First-principles data

Task: estimate the r2SCAN result for tetragonal Rh4La2Ge3P (P-4m2, tetragonal).
Answer: color coordinate L* 72, CIE a* 1, CIELAB b* (+ yellow, − blue) -3 and C*ab 3

Task: estimate the derived from AMSET without the carriers' screening of phonons (r2SCAN's bands fitted to HSE06's, with spin-orbit coupling), and from the phonons' Boltzmann equation (r2SCAN) result for tetragonal zinc indium tin phosphide (ZnIn2SnP4) (I-42m, tetragonal).
Answer: peak p-type ZT at 600 K with the lattice thermal conductivity scaled from 300 K 0.141

Task: estimate the r2SCAN result for rhombohedral barium nickel platinum phosphide (Ba2NiPt6P) (R-3m, rhombohedral).
Answer: electric field gradient (EFG) Vzz at barium nuclei -6.87 ×10²¹ V/m², asymmetry parameter η of the Ba EFG tensor 0.00, absolute value of eQV_zz/h at the barium nucleus 39.2 MHz, frequency of the uppermost Ba NQR line 19.6 MHz, electric field gradient (EFG) Vzz at nickel nuclei -0.32 ×10²¹ V/m² and asymmetry parameter η of the Ni EFG tensor 0.00

Task: estimate the r2SCAN result for Zn3In36CrN40 (Pm).
Answer: computed bandgap 0.24 eV

Task: estimate the r2SCAN result for amorphous Ta59Si31Sr10 oxide (remark: a learned potential made the glass).
Answer: static k value 12.163

Q: What does r2SCAN give for hexagonal SnTi4P2S (P-6m2, hexagonal)?
A: The elastic modulus c11 is 189 GPa, the elastic modulus c12 is 81.2 GPa, the elastic modulus c13 is 90.2 GPa, the elastic modulus c33 is 194 GPa and the elastic modulus c44 is 105 GPa.

Task: estimate the PET-OMat-S (machine-learned potential) result for monoclinic CuSbTe (C2/c, monoclinic).
Answer: enthalpy of formation -0.01 eV per atom

Task: estimate the r2SCAN result for cubic iron cobalt silicide (Fe3Co4Si) (Im-3m, cubic).
Answer: volume 11.2 Å³ per atom

Task: estimate the r2SCAN with HSE06 band edges result for a native oxygen interstitial in trigonal PbAs2O6 (P-31m, trigonal).
Answer: E_ZPL (hole capture, initial charge -1) 2.22 eV, Franck-Condon shift dFC for capture of a hole by a center of charge -1 2.83 eV, ⟨ħω⟩ (h⁺ capture, initial q = -1) 9 meV, lower limit on the Huang–Rhys factor for hole capture by a center of charge -1 300.2 and classical energy barrier for hole capture by multiphonon emission at charge -1 0.03 eV

Task: estimate the r2SCAN+SOC result for trigonal ordered PbSi0.25Ge0.75 (P3m1, trigonal) (-2.25% biaxial strain in (10-10), no Poisson relaxation).
Answer: average DOS within approximately ±0.2 eV of the Fermi level 0.136 states/eV per atom

Task: estimate the r2SCAN+rVV10 result for a two-layer SnBi2Te4 slab.
Answer: normal interface stiffness (Knn) 30.1 GPa/nm, interfacial shear stiffness 17.1 GPa/nm and van der Waals gap (nucleus to nucleus) 2.94 angstrom

Q: What does r2SCAN give for Ag2ScInS4 (I-4) (remark: signs depend on the cell's orientation)?
A: The e14 coefficient is 0.27 C m⁻², the e15 coefficient is -0.01 C m⁻², the e31 coefficient is -0.01 C m⁻² and the e36 coefficient is 0.20 C m⁻².

Q: What does a search for hops corrected in HSE06 (with a learned potential, which alone relaxed some or all structures) give for orthorhombic lithium gadolinium oxide (LiGdO2) (Pnma, orthorhombic) (remark: here with no correction for the supercell's size)?
A: The 3D migration barrier of interstitial H (HSE06) is 0.788 eV.

Q: What does r2SCAN+rVV10 give for orthorhombic InBa2GeTe5 (Cmc21, orthorhombic)?
A: The orbital-resolved DOS at EF for Ba 5d (eV⁻¹ per Ba atom) is 0.064, the orbital-resolved DOS at EF for In 5s (eV⁻¹ per In atom) is 0.015, the orbital-resolved DOS at EF for In 5p (eV⁻¹ per In atom) is 0.051, the orbital-resolved DOS at EF for Ge 4s (eV⁻¹ per Ge atom) is 0.33, the orbital-resolved DOS at EF for Ge 4p (eV⁻¹ per Ge atom) is 0.17 and the orbital-resolved DOS at EF for Te 5s (eV⁻¹ per Te atom) is 0.006.

Task: estimate the r2SCAN result for cubic barium strontium iridium oxide (Ba2SrIrO6) (Fm-3m, cubic).
Answer: mean Ir spin moment together with the spin it induces in its surroundings 2.84 Bohr magnetons

Q: What does HSE06@PBE give for Y4SiO8 (C2/m) (at 6 GPa)?
A: The computed minimum direct energy gap is 5.442 eV.